Simulation summary

* SnSi₂O₆ (#21): DFT-PBEsol cell volume V (18 atoms) 292.7 Å³
* TaV4Ru5 (P4/mmm): DFT (r2SCAN) cell volume V (Z = 1) 138.7 Å³, volume per atom 13.87 Å³
* Ca₃MgSi₆ (#6): MACE-MPA-0 (machine-learned potential) (remark: doubtful: it relaxed to a cell whose proportions differ from the given one's by over 8%) cell volume V 241.0 Å³, number of atoms in the cell 10
* Fe₃Pt₄Ni₅ (#47): DFT-PBEsol cell volume V 148.2 Å³, number of atoms in the cell 12
* sphalerite-type CdSe: DFT (r2SCAN) cell volume V (Z = 4) 230.7 Å³
* Pt₂Cd₃ (#164): hybrid DFT (HSE06) cell volume V 100.0 Å³, number of atoms in the cell 5
* CrB-type YSi: DFT-PBEsol cell volume V (8 atoms) 168.5 Å³
* Sn₂Ta₂O₇ (#1): r²SCAN+rVV10 cell volume V (33 atoms) 470.9 Å³
* Y₃Zn (#62): DFT (r2SCAN) cell volume V 459.5 Å³, number of atoms in the cell 16
* MgLaCdIn (#216): r²SCAN+D3(BJ)+SOC cell volume V 408.5 Å³, number of atoms in the cell 16
* CaWO₄ (#13): hybrid DFT (HSE06) cell volume V 155.3 Å³, number of formula units Z 2
* Heusler Co₂MnGe: DFT-PBEsol cell volume V (16 atoms) 182.1 Å³